DFT results

| formula | space group | case | theory | remark | result |
|---|---|---|---|---|---|
| PtNiCuAl3 | P3m1 | -2.4% uniaxial strain along [1-100] | r²SCAN | - | DOS within ~0.2 eV of EF 0.245 states/eV per atom; Drude plasma energy ħω_p averaged over directions 6.148 eV; product of resistivity and electron mean free path, averaged over directions 11.69 10⁻¹⁶ Ω m²; tension-positive uniaxial stress -4.465 GPa |
| YPt2Sn intermetallic | P63/mmc, No. 194 | (10-10) face, film 11.7 angstroms in thickness | r²SCAN+rVV10+SOC | - | DOS within ~0.2 eV of EF 0.454 states/eV per atom |
| Mo2Ru3Ag3 intermetallic | Amm2, No. 38 | - | r²SCAN | - | DOS within ~0.2 eV of EF 0.643 states/eV per atom |
| Pd2AuIn | P4/mmm | - | rSCAN | - | DOS within ~0.2 eV of EF 0.178 states/eV per atom; average Fermi velocity 6.267 10⁵ m/s |
| epsilon1-Cu3Ge | Pmmn | - | SOGGA11 | - | DOS within ~0.2 eV of EF 0.281 states/eV per atom |
| YPt2Cu | I4/mmm | (100) surface, 10.2 Å film | MS-PBEl | doubtful | DOS within ~0.2 eV of EF 0.482 states/eV per atom |
| titanium chromium nitride Ti4CrN4 | I4/m, No. 87 | biaxial ε∥ = +2.4%, (001) plane | GGA-PBEsol | - | DOS within ~0.2 eV of EF 0.440 states/eV per atom; spin polarization near the Fermi level -28.52 %; largest atomic spin magnetic moment 0.875 Bohr magnetons; strain energy per atom 19.66 meV per atom; average in-plane stress (tensile positive) 11.96 GPa |
| Al4 As2 In1 N3 | R3m, No. 160 | - | HSE | - | DOS within ~0.2 eV of EF 0.072 states/eV per atom |
| Ru | Im-3m, No. 229 | - | HSE | - | DOS within ~0.2 eV of EF 1.134 states/eV per atom; average Fermi velocity 6.917 10⁵ m/s; structural energy difference ΔE relative to the fcc phase 571.5 meV per atom |
| Ti4RhCu intermetallic | Cmmm, No. 65 | constrained to the Hf4RhCu lattice | DFT-LDA | - | DOS within ~0.2 eV of EF 0.792 states/eV per atom |
| TiCoPtAl intermetallic | F-43m, No. 216 | - | r²SCAN-L | - | DOS within ~0.2 eV of EF 0.270 states/eV per atom; average Fermi velocity 2.817 10⁵ m/s; spin polarization near the Fermi level 69.23 %; largest atomic spin magnetic moment 1.540 Bohr magnetons |
| Au5CuBi4 intermetallic | - | (110)-oriented film, ca. 12 Å thick, outermost bismuth exchanged for phosphorus | GGA-PBEsol | - | DOS within ~0.2 eV of EF 0.408 states/eV per atom |
| La2Zn5Al3 intermetallic | P-4m2, No. 115 | P = 1.5 GPa | AM05 | doubtful | DOS within ~0.2 eV of EF 0.388 states/eV per atom |
| CaMgLa2 intermetallic | P4mm, No. 99 | (110) face, film 5.2 angstroms in thickness | r²SCAN+SOC | - | DOS within ~0.2 eV of EF 1.330 states/eV per atom |
| TiTaNb intermetallic | I4mm, No. 107 | - | r²SCAN-L | - | DOS within ~0.2 eV of EF 1.856 states/eV per atom; average Fermi velocity 3.076 10⁵ m/s |
| Cr2Pd3Pt5 intermetallic | Pm, No. 6 | ferromagnetic (001) sheets with alternating magnetization | PBEsol+SOC | - | DOS within ~0.2 eV of EF 1.212 states/eV per atom; largest atomic spin magnetic moment 2.665 Bohr magnetons; maximum magnitude of the site-projected orbital moment 0.111 Bohr magnetons |
| As1 Ca2 P1 Pb1 Sn1 | P4mm, No. 99 | biaxial ε∥ = +3%, (001) plane | SCAN+rVV10 | - | DOS within ~0.2 eV of EF 0.254 states/eV per atom |
| vanadium iridium telluride V2IrTe6 | C2/m, No. 12 | - | HSE | - | DOS within ~0.2 eV of EF 0.236 states/eV per atom; spin polarization near the Fermi level 15.25 %; largest atomic spin magnetic moment 2.218 Bohr magnetons |
| ordered NiGa0.5Al0.5 | P4/mmm, No. 123 | - | vdW-DF-cx | - | DOS within ~0.2 eV of EF 0.424 states/eV per atom; average Fermi velocity 7.007 10⁵ m/s |
| cobalt titanium silicide Co2TiSi2 | I4/mmm, No. 139 | - | GGA-PBEsol | - | DOS within ~0.2 eV of EF 0.542 states/eV per atom |
| calcium gallium germanide Ca5Ga4Ge | P4/mmm, No. 123 | constrained to the Ca5Ga4Sn lattice | r²SCAN | - | DOS within ~0.2 eV of EF 0.425 states/eV per atom |
| zirconium iron antimonide ZrFeSb | P63mc, No. 186 | (10-10) face, film 11.2 angstroms in thickness | r²SCAN+rVV10 | - | DOS within ~0.2 eV of EF 0.457 states/eV per atom; spin polarization near the Fermi level -26.55 %; largest atomic spin magnetic moment 3.029 Bohr magnetons |
| LaNiO3 | Imma | -1.5% biaxial strain in the (001) plane | r²SCAN | - | DOS within ~0.2 eV of EF 0.278 states/eV per atom; strain energy per atom 5.222 meV per atom; average in-plane stress (tensile positive) -4.907 GPa |
| HfFeRhTl intermetallic | F-43m, No. 216 | - | DFT-LDA | - | DOS within ~0.2 eV of EF 0.279 states/eV per atom; average Fermi velocity 2.914 10⁵ m/s |